First-principles data

crystal; space group; method; ratio of absorption cross-section to particle volume for a small sphere suspended in water at wavelengths of 400 to 700 nm [μm²/μm³]; ratio of absorption cross-section to particle volume for a small sphere suspended in water at wavelengths of 700 to 1350 nm [μm²/μm³]
IrTeSe; P3m1, no. 156; r2SCAN+rVV10; 14; 7.9
MgCuZn₃; Cmcm, no. 63; r²SCAN; 9.2; 2.1
Ca₃Ga₉Ge₂; Immm, no. 71; r²SCAN; 11; 3.6
Zr5AsP4; Immm; r²SCAN; 20; 8.7
MgIn₂Al; I4̄m2, no. 119; r²SCAN; 3.4; 1.1
ordered Mg₀.₅Zn₀.₅Au; P4/mmm, no. 123; r²SCAN; 9.1; 2.3
Ca3Ag2Ga4; C2/m; r²SCAN; 20; 4.8
Ca2CuGeSi2; Fmmm; r²SCAN; 10; 5.6
Ti₅Fe₃; P4/mmm, no. 123; r²SCAN; 8.5; 3.5
SrIrAl; P4/nmm, no. 129; r²SCAN; 19; 4.3
SrAu₁₀Ge₂; Fmmm, no. 69; r²SCAN; 20; 3.3
LaNi₂Cu; R3m, no. 160; r²SCAN; 16; 5.4
CaMoNiP₂; I4̄m2, no. 119; r²SCAN; 18; 6.4
Pd₅Sb₂Se₂; C2/m, no. 12; r²SCAN; 21; 4.2
Ca₅MgAg₄; P4/mmm, no. 123; r²SCAN; 45; 6.7
ordered Hf₀.₅Ti₀.₅Ga; P4/mmm, no. 123; r²SCAN; 14; 6.4
LiPaAsO; P4/nmm, no. 129; r²SCAN; 9.6; 7.2
Bi₂SbTe₃; P3̄m1, no. 164; r2SCAN+rVV10; 6.1; 1.5
Sr2Pd5Au12; R-3m; r²SCAN; 19; 6.1
BaSr2Al6; P6/mmm; r²SCAN; 15; 7.2
AgAu4Zn; C2/m; r²SCAN; 32; 1.1
Sc₆Pd₅Si; Cmmm, no. 65; r²SCAN; 26; 7.4
CuAu6Sb; P4/mmm; r²SCAN; 21; 2.8
LaAgZnGa₂; I4̄m2, no. 119; r²SCAN; 17; 7.1
La₂RhSn₄; Amm2, no. 38; r²SCAN; 15; 6.4
Pt₄AuZn₅; P4/mmm, no. 123; r²SCAN; 22; 4.6
BaNiAgP; P4/nmm, no. 129; r²SCAN; 29; 8.3
ordered LaSn₂.₅Ge₀.₅; I4mm, no. 107; r²SCAN; 12; 3.3
TaWIr₂; P4/mmm, no. 123; r²SCAN; 9.1; 6.8
Mg₃IrSi₃; C2/m, no. 12; r²SCAN; 13; 6.3
Na₃PTe₄; I4̄3m, no. 217; r2SCAN+rVV10; 7.5; 0.43
TiRhSi; P6̄2m, no. 189; r²SCAN; 11; 3.9